Calculated properties

Nb7Cr intermetallic in Cmmm
functional: optB88-vdW
density of states within about 0.2 eV of the Fermi energy: 1.372 states/eV per atom